Pt3Ti5 (Cmmm, #65) by BEEF-vdW -> unit-cell volume (Z = 2) 257.2 Å³
AgCsGeP4Zn (I-4, #82) by r²SCAN+rVV10 -> unit cell volume (16 atoms) 394.4 Å³
MgFe2Ni6Ge4 (P6/mmm) by r2SCAN -> cell volume 166.5 Å³, number of formula units Z 1
Nb3Ge (Pm-3m) by PBEsol -> cell volume V (4 atoms) 66.66 Å³